Computed values

DFT (r2SCAN) gives NaO6SiSrTa (space group F-43m, No. 216) an incompressibility of 223 GPa.
vdW-DF3-opt2 predicts that CsH2PO4 (space group P21/m) has an incompressibility of 26 GPa.
DFT (r2SCAN) gives Al3Ni3ScZr2 (space group Amm2, No. 38) an incompressibility of 137 GPa.
DFT (r2SCAN) gives Co6PtRh (space group P-6m2, No. 187) an incompressibility of 229 GPa.
DFT (r2SCAN) predicts that La2Co4Ge3Sb (space group P4mm) has an incompressibility of 101 GPa.
PET-OMat-S (machine-learned potential) gives CuS2Y (space group P-4m2, No. 115) (remark: doubtful: the cell is unstable against strain in DFT) an incompressibility of 59 GPa.
r2SCAN+rVV10 gives BiSb4Y5 (space group R-3m, No. 166) an incompressibility of 65 GPa.
DFT (r2SCAN) predicts that MnP3 (space group Pnma, No. 62) has an incompressibility of 110 GPa.